Calculated properties

According to DFT-r2SCAN, WPd6Pt2 (C2/m, No. 12) has a volume of the conventional unit cell (Z = 2) of 269.1 Å³. At the DFT-r2SCAN level, KC (Immm, No. 71) shows a unit-cell volume of 210.0 Å³, a number of formula units Z of 4 and a volume per atom of 26.25 Å³. At the PET-OMat-S (machine-learned potential) level, Heusler LiNi2Sn shows a cell volume (16 atoms) of 214.9 Å³. According to r2SCAN+rVV10, AgGeF3 (P3, No. 143) has a unit cell volume of 1050 Å³, a number of formula units Z of 15 and a volume per atom of 14.00 Å³. According to DFT-HSE06, K3Tl2InI6 (Cm, No. 8) has a cell volume V of 1092 Å³ and a number of formula units Z of 2. According to r2SCAN+D4, D019 Mn3Ge has a unit cell volume (Z = 2) of 107.6 Å³ and a volume per atom of 13.45 Å³. According to DFT-r2SCAN, ilmenite-type ZnSnO3 has a unit cell volume (hexagonal axes) of 342.0 Å³, a number of formula units Z of 6 and a volume per atom of 11.40 Å³. According to DFT-r2SCAN, Cs2Pb2AsP (R3m) has a unit cell volume (hexagonal axes) of 667.1 Å³, a number of atoms in the cell of 18 and a volume per atom of 37.06 Å³.